{"formula": "HoFe4Al8", "sg": "I4/mmm", "xc": "DFT-r2SCAN", "field gradient Vzz (Fe) [×10²¹ V/m²]": -2.19, "field gradient's asymmetry (Fe)": 0.20}
{"formula": "Ba₂ZnTaO₆", "sg": "Fm-3m", "xc": "DFT-r2SCAN", "field gradient Vzz (Ba) [×10²¹ V/m²]": 0.00, "field gradient Vzz (Zn) [×10²¹ V/m²]": 0.00, "field gradient Vzz (Ta) [×10²¹ V/m²]": 0.00, "field gradient Vzz (O) [×10²¹ V/m²]": 4.32, "field gradient's asymmetry (O)": 0.00, "quadrupole coupling size (O) [MHz]": 2.67}
{"formula": "KCeCu₂Cl₈", "sg": "P-1", "xc": "r2SCAN+U", "field gradient Vzz (K) [×10²¹ V/m²]": -1.55, "field gradient's asymmetry (K)": 0.26, "quadrupole coupling size (K) [MHz]": 2.26, "highest NQR line (K) [MHz]": 1.14, "field gradient Vzz (Cu) [×10²¹ V/m²]": -8.38, "field gradient's asymmetry (Cu)": 0.20}
{"formula": "C₈H₄F₆N₄Zn", "sg": "P6₄", "xc": "r2SCAN+rVV10", "field gradient Vzz (Zn) [×10²¹ V/m²]": 4.89, "field gradient's asymmetry (Zn)": 0.58, "quadrupole coupling size (Zn) [MHz]": 14.4, "highest NQR line (Zn) [MHz]": 4.09}
{"formula": "Ti₂Pt₂Cu₂ZnAl", "sg": "P-4m2", "xc": "DFT-r2SCAN", "field gradient Vzz (Cu) [×10²¹ V/m²]": 0.68, "field gradient's asymmetry (Cu)": 0.76, "quadrupole coupling size (Cu) [MHz]": 3.64, "highest NQR line (Cu) [MHz]": 1.99, "field gradient Vzz (Zn) [×10²¹ V/m²]": -0.03, "field gradient Vzz (Al) [×10²¹ V/m²]": -0.03}
{"formula": "Ta3SeIBr6", "sg": "P3m1", "xc": "r2SCAN+rVV10", "field gradient Vzz (I) [×10²¹ V/m²]": -8.91, "field gradient's asymmetry (I)": 0.00, "quadrupole coupling size (I) [MHz]": 148, "highest NQR line (I) [MHz]": 44.5}
{"formula": "Ta₂P₃Se₈", "sg": "Pbam", "xc": "r2SCAN+rVV10", "field gradient Vzz (Ta) [×10²¹ V/m²]": 17.6, "field gradient's asymmetry (Ta)": 0.20, "quadrupole coupling size (Ta) [MHz]": 1345, "highest NQR line (Ta) [MHz]": 287}
{"formula": "MnHfV₂O₆", "sg": "P1", "xc": "r2SCAN+U", "field gradient Vzz (Mn) [×10²¹ V/m²]": 3.60, "field gradient's asymmetry (Mn)": 0.10, "quadrupole coupling size (Mn) [MHz]": 28.7, "highest NQR line (Mn) [MHz]": 8.60, "field gradient Vzz (Hf) [×10²¹ V/m²]": 19.1, "field gradient's asymmetry (Hf)": 0.12}
{"formula": "CsRbSiTe₃", "sg": "C2/m", "xc": "r2SCAN+rVV10", "field gradient Vzz (Cs) [×10²¹ V/m²]": 5.41, "field gradient's asymmetry (Cs)": 0.02, "quadrupole coupling size (Cs) [MHz]": 0.449, "highest NQR line (Cs) [MHz]": 0.096, "field gradient Vzz (Rb) [×10²¹ V/m²]": 2.21, "field gradient's asymmetry (Rb)": 0.18}
{"formula": "CsK(H₆TeO₆)(SO₄)", "sg": "P2₁/c", "xc": "DFT-r2SCAN", "field gradient Vzz (Cs) [×10²¹ V/m²]": -3.51, "field gradient's asymmetry (Cs)": 0.63, "quadrupole coupling size (Cs) [MHz]": 0.291, "highest NQR line (Cs) [MHz]": 0.060, "field gradient Vzz (K) [×10²¹ V/m²]": -1.57, "field gradient's asymmetry (K)": 0.48}
{"formula": "elpasolite Cs₂LiEuCl₆", "xc": "r2SCAN+rVV10", "field gradient Vzz (Cs) [×10²¹ V/m²]": -0.26, "field gradient's asymmetry (Cs)": 0.00, "quadrupole coupling size (Cs) [MHz]": 0.022, "highest NQR line (Cs) [MHz]": 0.005, "field gradient Vzz (Li) [×10²¹ V/m²]": 0.00, "field gradient Vzz (Cl) [×10²¹ V/m²]": 4.23}
{"formula": "La₅Zn₂Sn₅", "sg": "C2/m", "xc": "DFT-r2SCAN", "field gradient Vzz (Zn) [×10²¹ V/m²]": 3.75, "field gradient's asymmetry (Zn)": 0.12, "quadrupole coupling size (Zn) [MHz]": 11.1, "highest NQR line (Zn) [MHz]": 3.31}
{"formula": "A15 V₃Ga", "xc": "DFT-r2SCAN", "field gradient Vzz (V) [×10²¹ V/m²]": -1.40, "field gradient's asymmetry (V)": 0.52, "quadrupole coupling size (V) [MHz]": 1.76, "highest NQR line (V) [MHz]": 0.366, "field gradient Vzz (Ga) [×10²¹ V/m²]": 1.04, "field gradient's asymmetry (Ga)": 0.00}
{"formula": "Zr6IrGa2", "sg": "P-62m", "xc": "DFT-r2SCAN", "field gradient Vzz (Ga) [×10²¹ V/m²]": 10.1, "field gradient's asymmetry (Ga)": 0.00, "quadrupole coupling size (Ga) [MHz]": 41.7, "highest NQR line (Ga) [MHz]": 20.8}
{"formula": "TlBiVCl6", "sg": "P-31c", "xc": "r2SCAN+U+rVV10", "field gradient Vzz (V) [×10²¹ V/m²]": 0.129, "field gradient's asymmetry (V)": 0.01, "quadrupole coupling size (V) [MHz]": 0.162, "highest NQR line (V) [MHz]": 0.035, "field gradient Vzz (Cl) [×10²¹ V/m²]": -8.24, "field gradient's asymmetry (Cl)": 0.68}
{"formula": "Mn2CoIr9", "sg": "P4/mmm", "xc": "DFT-r2SCAN", "field gradient Vzz (Mn) [×10²¹ V/m²]": -1.14, "field gradient's asymmetry (Mn)": 0.00, "quadrupole coupling size (Mn) [MHz]": 9.07, "highest NQR line (Mn) [MHz]": 2.72, "field gradient Vzz (Co) [×10²¹ V/m²]": -1.42, "field gradient's asymmetry (Co)": 0.00}
{"formula": "PbHg₂O₄", "sg": "C2/m", "xc": "DFT-r2SCAN", "field gradient Vzz (Pb) [×10²¹ V/m²]": -31.3, "field gradient's asymmetry (Pb)": 0.87}
{"formula": "AuBi2", "sg": "P-3m1", "xc": "r2SCAN+rVV10", "field gradient Vzz (Bi) [×10²¹ V/m²]": 6.68, "field gradient's asymmetry (Bi)": 0.00, "quadrupole coupling size (Bi) [MHz]": 68.2, "highest NQR line (Bi) [MHz]": 11.4}
{"formula": "La₃CSb", "sg": "P6₃/mmc", "xc": "r2SCAN+rVV10", "field gradient Vzz (Sb) [×10²¹ V/m²]": 4.01, "field gradient's asymmetry (Sb)": 0.00, "quadrupole coupling size (Sb) [MHz]": 52.6, "highest NQR line (Sb) [MHz]": 15.8}
{"formula": "KTlCoI₄", "sg": "P2₁/m", "xc": "r2SCAN+U+rVV10", "field gradient Vzz (Co) [×10²¹ V/m²]": 1.15, "field gradient's asymmetry (Co)": 0.35, "quadrupole coupling size (Co) [MHz]": 11.7, "highest NQR line (Co) [MHz]": 2.47}
{"formula": "Ag₂CuTeSe₄", "sg": "I-4", "xc": "r2SCAN+rVV10", "field gradient Vzz (Se) [×10²¹ V/m²]": 33.2, "field gradient's asymmetry (Se)": 0.06}
{"formula": "SrNb₂O₆", "sg": "P6₃/mcm", "xc": "DFT-r2SCAN", "field gradient Vzz (Sr) [×10²¹ V/m²]": -3.09, "field gradient's asymmetry (Sr)": 0.00, "quadrupole coupling size (Sr) [MHz]": 22.8, "highest NQR line (Sr) [MHz]": 3.80, "field gradient Vzz (Nb) [×10²¹ V/m²]": 0.37, "field gradient's asymmetry (Nb)": 0.00}
{"formula": "Ni₃Ga", "sg": "I4/mmm", "xc": "DFT-r2SCAN", "field gradient Vzz (Ga) [×10²¹ V/m²]": -0.42, "field gradient's asymmetry (Ga)": 0.00, "quadrupole coupling size (Ga) [MHz]": 1.74, "highest NQR line (Ga) [MHz]": 0.871}
{"formula": "Cu₄AuAl", "sg": "C2/m", "xc": "DFT-r2SCAN", "field gradient Vzz (Al) [×10²¹ V/m²]": 0.74, "field gradient's asymmetry (Al)": 0.08, "quadrupole coupling size (Al) [MHz]": 2.62, "highest NQR line (Al) [MHz]": 0.784}